1. orthorhombic ZnMg2O3 (130) in Immm: r²SCAN+rVV10 surface energy per unit area 1.2 J m-2
2. rhombohedral NaSbTe2 (21-34) in R-3m: r²SCAN+rVV10 surface energy per unit area 0.4 J m-2
3. V5Mn4Fe2 in R-3m, (0001) surface: r2SCAN surface energy per unit area 2.6 J m-2
4. rhombohedral Cu5CsO3 (0001) in R-3m: r²SCAN+U+rVV10 surface energy per unit area 0.4 J m-2
5. rhombohedral In5Hg4Te (10-14) in R-3m: r²SCAN+rVV10 (remark: perhaps lowered by a distortion) surface energy per unit area 0.5 J m-2
6. Fe3C-type Pt3Si (031): r2SCAN surface energy per unit area 1.6 J m-2
7. cubic Pd3LiH4 (211) in Pm-3m: r2SCAN surface energy per unit area 0.8 J m-2
8. cubic PbNiZr (331) in F-43m, spin polarization neglected: r2SCAN (remark: may be polar) surface energy per unit area 1.9 J m-2
9. WB3 in P-3m1, (11-20) surface: r2SCAN surface energy per unit area 3.5 J m-2
10. monoclinic AgAu2Pd6 (100) in C2/m, slab thickness = 8.4 Å: HSE12s (remark: doubtful: it includes the strain energy of another functional's geometry) surface energy per unit area 1.4 J m-2
11. orthorhombic Ga2Rh4La3Si2 (010) in Immm, terminated by Ga2Rh4La3Si2 over Ga2Rh4La3Si2: r2SCAN surface energy per unit area 1.4 J m-2
12. orthorhombic cesium tungstate (011) in Pnma: r²SCAN+rVV10 surface energy per unit area 0.4 J m-2